Computed values

- HfTi2N3 (P-3m1): PBE conventional cell volume 62.04 Å³, number of atoms in the cell 6
- Mg2LiSc3In2 (P-4m2): PBEsol conventional cell volume (Z = 1) 170.8 Å³
- Hg2PbSnS4 (Cmmm): PET-OMAD-S (machine-learned potential) cell volume V 355.9 Å³, number of atoms in the cell 16, volume per atom 22.24 Å³
- thallium lead iodide (Cmcm): r²SCAN+D3 volume of the conventional unit cell 822.8 Å³, number of atoms in the cell 20
- Fe5Al6 (Immm): PET-OMat-S (machine-learned potential) unit cell volume 284.4 Å³, number of formula units Z 2
- BaCaS2 (R-3m): PET-OMat-S (machine-learned potential) volume of the conventional unit cell (hexagonal axes) 338.9 Å³, number of formula units Z 3
- Ca3Tl4Al2 (C2/m): MACE-MPA-0 (machine-learned potential) conventional cell volume (Z = 2) 482.2 Å³
- Li2ZnGeSe4 (I-42m): PET-OMat-S (machine-learned potential) volume of the conventional unit cell 379.1 Å³, number of formula units Z 2, volume per atom 23.69 Å³
- Cd2SeO (P-4m2): r²SCAN conventional cell volume 87.25 Å³, number of formula units Z 1, volume per atom 21.81 Å³
- AgCuHgGeTe4 (I-4): optPBE-vdW cell volume 510.2 Å³, number of formula units Z 2
- Mo6SiGe (Pm-3): PBEsol unit cell volume 116.9 Å³, number of formula units Z 1
- 3R-molybdenum ditelluride (R3m): r²SCAN+rVV10 volume of the conventional unit cell (hexagonal axes, Z = 3) 232.4 Å³, volume per atom 25.82 Å³
- C28H32CdO9 (C2): rVV10 unit cell volume 1283 Å³, number of atoms in the cell 140, volume per atom 9.167 Å³
- ThCo3 (R-3m): PBEsol cell volume V (hexagonal axes, 36 atoms) 506.9 Å³
- W2C (Pbcn): PET-OMat-S (machine-learned potential) cell volume 151.9 Å³, number of atoms in the cell 12
- Pr2Fe2O3S2 (I4/mmm): r²SCAN unit cell volume (Z = 2) 288.2 Å³
- Pb2ZrSnO6 (P4/mmm): PBE unit cell volume 143.7 Å³, number of atoms in the cell 10, volume per atom 14.37 Å³
- MgSiSe3 (R-3): PET-OMat-S (machine-learned potential) conventional cell volume (hexagonal axes, Z = 6) 652.2 Å³
- calcite-type AlBO3 (R-3c): r²SCAN0 volume of the unit cell (hexagonal axes) 232.8 Å³, number of formula units Z 6
- C6H5ClN2 (P-1): LDA conventional cell volume (Z = 2) 293.6 Å³, volume per atom 10.49 Å³
- SrBaPCl (P3m1): LDA conventional cell volume (4 atoms) 134.8 Å³
- YMn2PN (Cmcm): PET-OMat-S (machine-learned potential) cell volume V (20 atoms) 255.1 Å³
- Ni2InGa (Pmm2): r²SCAN unit cell volume (12 atoms) 186.6 Å³
- ScOs2 (Fd-3m): HSE06 volume of the unit cell (Z = 8) 393.5 Å³, volume per atom 16.40 Å³